1. cubic manganese gallium carbide Mn3GaC [Pm-3m, cubic]: r2SCAN shear modulus 70 GPa, Young's modulus 174 GPa
2. trigonal W3MoS3Se5 [P3m1, trigonal], under an applied pressure of 1.5 GPa: GFN1-xTB (tight binding) volume 17.8 Å³/atom
3. Al(100)/ZrAl3(001) junction: r2SCAN+rVV10 work of separation 3.21 J/m², shortest distance across 2.91 Å, contact potential 0.0585 eV
4. monoclinic Ti5Te6Se2 [C2/m, monoclinic]: r2SCAN+rVV10 magnetic moment 0.00 μB/atom
5. cubic cesium sodium chromium fluoride Cs2NaCrF6 [Fm-3m, cubic], neutral point defect V_Cr, 40 atoms per supercell: TM net spin moment of the cell 6 μB, largest spin moment on one atom 2.001 μB
6. largely disordered Zr3Pt on amorphous Al2O3 with 4.5 O/nm² between them: r2SCAN (remark: a learned potential made the glass) work function of the parted electrode 3.566 eV
7. NbRhAu [I4mm]: r2SCAN density of states within about 0.2 eV of the Fermi level 0.579 states/eV per atom, mean Fermi velocity 3.851 10⁵ m/s
8. Sr2CuAs2 [C2/m]: r2SCAN+rVV10 interband ε2 (3 eV) 11, interband ε2 (5 eV) 7.0
9. trigonal BiGeSbO6 [P-31c, trigonal]: r2SCAN shifted to the HSE06 gap onset of direct absorption at 1 per μm 4.21 eV, calculated onset above band gap 0.48 eV, onset of direct absorption at 10 per μm 4.72 eV, direct absorption at 589 nm 0.00 per μm, efficiency of an ideal solar cell 0.5 μm thick by direct absorption 0.0 %
10. orthorhombic Na2Co(PO4)F [Pbcn, orthorhombic]: r2SCAN+U shifted to the HSE06 gap refractive index at long wavelengths 1.58, electronic permittivity 2.50, refractive index at 589 nm 1.59, birefringence at long wavelengths 0.005, birefringence at 589 nm 0.005, Abbe number 63
11. orthorhombic AlMnSb2O8 [Cmmm, orthorhombic]: PBEsol density of states within about 0.4 eV of the Fermi level 0.185 states/eV per atom, spin polarisation near the Fermi level 70.18 %, largest spin moment on one atom 3.563 μB
12. trigonal La-Sc-Au-Ga compound LaScAu2Ga2 [P-3m1, trigonal]: r2SCAN calculated band gap with spin-orbit coupling 0.00 eV
13. rhombohedral PbB2ZrO6 [R-3, rhombohedral], neutral point defect V_O, 30 atoms per supercell: r2SCAN+rVV10 calculated widest gap near the Fermi level 2.393 eV, calculated gap between filled and empty levels 2.393 eV
14. Sr2ScPd4Sb3 [P-4m2]: r2SCAN volume 23.0 Å³/atom
15. rhombohedral Y8Ge3SbTe4 [R-3m, rhombohedral]: r2SCAN+rVV10 band centre from the Fermi level (filled shells, Te 5p) -3.82 eV
16. monoclinic SrZnB2O5 [C2, monoclinic]: r2SCAN vibrational free energy (50 K) 95 meV/atom, vibrational free energy (100 K) 94 meV/atom, vibrational free energy (200 K) 84 meV/atom, vibrational free energy (298 K) 68 meV/atom, vibrational free energy (600 K) -11 meV/atom, vibrational free energy (1000 K) -166 meV/atom